1. CaInO₂Br (#12): DFT (r2SCAN) unit cell volume (Z = 4) 380.1 Å³
2. ordered Ge₀.₂₅Si₀.₇₅O₂ (#10): rigid-ion Morse (force field) volume of the conventional unit cell (12 atoms) 103.3 Å³
3. Ba3Ir4Zn4 (I-43m): DFT (r2SCAN) cell volume V (22 atoms) 493.2 Å³
4. Co3Fe5 (Pmm2): hybrid DFT (HSE06) conventional cell volume 99.46 Å³, number of atoms in the cell 8
5. PtIrBr₇ (#12): r2SCAN+rVV10 unit cell volume 970.2 Å³, number of atoms in the cell 36
6. cubic Ag2O (Pn-3m): RPBE volume of the conventional unit cell 117.6 Å³, number of atoms in the cell 6
7. ordered Cd₀.₅Hg₀.₅S (#33): DFT (r2SCAN) cell volume V 411.5 Å³, number of atoms in the cell 16, volume per atom 25.72 Å³
8. Zn4SnS5 (R-3m): MACE-MPA-0 (machine-learned potential) cell volume (hexagonal axes) 540.1 Å³, number of formula units Z 3
9. HfMoCu (#129): AM05 cell volume (6 atoms) 94.37 Å³
10. ZrGaAl2 (I4/mmm): optB88-vdW conventional cell volume 142.9 Å³, number of atoms in the cell 8
11. Ti₂Pd₃ (#63): DFT (r2SCAN) unit cell volume 309.1 Å³, number of formula units Z 4, volume per atom 15.45 Å³
12. K₆V₆NiO₁₄ (#148): PBE+U unit cell volume (hexagonal axes) 1065 Å³, number of formula units Z 3